First-principles data

r2SCAN+D3(BJ) predicts that AsF3 in Ama2 has a frequency of the lowest Γ-point optical mode (negative values denote imaginary frequencies) of 50.86 1/cm. hybrid DFT (HSE06) predicts that VP2O7 in C2/c has a high-frequency relative permittivity of 2.82, a refractive index (RI) of 1.68, a birefringence magnitude of 0.053, a sub-bandgap reflectance of 0.064 and an electronic polarizability volume of 10.9 Å³ per formula unit.